1. CuSiBO$_4$ (I$\bar{4}$, No. 82), temperature: 300: r2SCAN+U largest principal value of the r2SCAN+U BTE lattice thermal conductivity tensor at 300 K 8.38 W/(m K), orientation-averaged κ$_{ph}$ at 300 K with all elements monoisotopic (Boltzmann transport, r2SCAN with a Hubbard U correction) 8.39 W/(m K), Γ$_{4ph}$/Γ$_{total}$ of heat-carrying phonons at 300 K (r2SCAN+U, BTE) 10.8 %, r2SCAN+U BTE phonon MFP at 50% thermal conductivity accumulation at 300 K 41.0 nm, a-axis lattice thermal conductivity κ$_{lat}$ at 300 K (r2SCAN+U, phonon BTE) 8.38 W/(m K), r2SCAN+U phonon thermal conductivity in the b direction at 300 K from the Boltzmann transport equation 8.38 W/(m K)